At the DFT (PBEsol) level, the Ni-Cu-Ag-Al compound Ni6CuAgAl8 (No. 65) shows a unit-cell volume (Z = 2) of 395.8 Å³ and a volume per atom of 12.37 Å³. According to r²SCAN+rVV10, lanthanum copper antimonide (LaCuSb) (No. 194) has a unit cell volume (Z = 2) of 146.8 Å³. According to GFN1-xTB (tight binding), GeBi4Te7 (No. 164) has a volume of the conventional unit cell of 346.3 Å³ and a number of formula units Z of 1. At the DFT (PBEsol) level, cesium strontium ruthenium arsenide (CsSrRu4As4) (No. 123) shows a cell volume of 213.4 Å³, a number of formula units Z of 1 and a volume per atom of 21.34 Å³. At the r2SCAN meta-GGA level, NiAs-type manganese monoselenide (No. 194) shows a unit cell volume (4 atoms) of 78.96 Å³. At the r²SCAN+rVV10 level, In24CuAs7Se48 (No. 1) shows a unit-cell volume of 2174 Å³ and a number of atoms in the cell of 80. According to PBE+U, cesium sodium manganese oxide (CsNaMnO2) (No. 66) has a volume of the unit cell (40 atoms) of 729.6 Å³. According to r2SCAN meta-GGA, W9C4 (R32) has a cell volume (hexagonal axes, 78 atoms) of 994.5 Å³. According to MACE-MPA-0 (machine-learned potential), copper indium gallium selenide (Cu2InGaSe4) (No. 42) has a unit-cell volume of 767.4 Å³ and a number of formula units Z of 4. At the MACE-MPA-0 (machine-learned potential) level, hafnium zirconium sulfide (Hf2ZrS6) (No. 71) shows a unit cell volume of 365.0 Å³ and a number of formula units Z of 2. According to r²SCAN+rVV10, C6H6O3 (No. 2) has a unit cell volume of 260.7 Å³, a number of atoms in the cell of 30 and a volume per atom of 8.690 Å³. According to r2SCAN meta-GGA, zirconium nitride (Zr3N2) (No. 166) has a volume of the unit cell (hexagonal axes, Z = 3) of 218.4 Å³ and a volume per atom of 14.56 Å³. According to PBE0, chromic arsenate (No. 109) has a volume of the unit cell of 227.5 Å³, a number of atoms in the cell of 24 and a volume per atom of 9.480 Å³. According to HSE06 hybrid DFT, Cd2Cr4CAs (No. 164) (remark: not the ground state; doubtful) has a cell volume (Z = 1) of 106.3 Å³. According to r2SCAN meta-GGA, actinium platinum silicide (AcPt2Si2) (No. 12) has a unit cell volume (Z = 4) of 389.4 Å³ and a volume per atom of 19.47 Å³. According to r2SCAN meta-GGA, lead(II) zirconate (No. 55) has a unit cell volume (40 atoms) of 575.2 Å³ and a volume per atom of 14.38 Å³. At the DFT (PBEsol) level, NaGaS2 (I4/mcm) shows a cell volume V (Z = 4) of 343.4 Å³. According to r2SCAN meta-GGA, the Ag-Au-Zn compound Ag2Au7Zn2 (No. 2) has a volume of the conventional unit cell of 190.7 Å³ and a number of formula units Z of 1. At the r2SCAN meta-GGA level, titanium silicide (Ti3Si4) (No. 63) shows a unit cell volume (28 atoms) of 409.6 Å³. At the r²SCAN+rVV10 level, Ca2FeO3Br (P4/nmm) shows a conventional cell volume (14 atoms) of 214.2 Å³. At the SevenNet-l3i5 (machine-learned potential) level, the Fe-Ga-Sn compound Fe5GaSn2 (No. 65) (remark: doubtful: it relaxed to a cell whose proportions differ from the given one's by over 8%) shows a unit-cell volume (Z = 2) of 229.0 Å³. According to r2SCAN meta-GGA, CSi3 (No. 160) has a volume of the conventional unit cell (hexagonal axes, 24 atoms) of 353.6 Å³. At the r²SCAN+rVV10 level, CuPuBr6 (C2/m) shows a cell volume (Z = 2) of 485.4 Å³. At the r2SCAN meta-GGA level, the Zn-Ga compound Zn8Ga (No. 139) shows a unit cell volume of 264.1 Å³ and a number of formula units Z of 2.